At the r2SCAN+U level, Bi2MnCrO6 in P1 shows a magnetic moment of 7.0 μB/formula unit.
At the r2SCAN level, MnIrBa₂O₆ in I4/mmm shows a total spin moment of 0.00 μB/formula unit.
At the PBEsol level, Be₂Ir₂Lu in I4/mmm shows a magnetic moment of 0.00 μB per formula unit.
According to HSE06, Ag2AuSbS4 in I-42m has a magnetic moment per formula unit of 0.00 μB.
According to r2SCAN+rVV10, Ga₂Mg₂Se₅ in P3̄m1 has a net magnetic moment of 0.00 μB/formula unit.
According to r2SCAN, CH₃NH₃Na₂InSi(BF₄)₂F₆ in P1 has a magnetic moment per formula unit of 0.00 μB.
According to r2SCAN, Au₂Ta₉ in I4/mmm has a magnetic moment of 0.00 μB/formula unit.
At the r2SCAN level, VTiLiF₆ in C2/c shows a total spin moment of 0.00 μB/formula unit.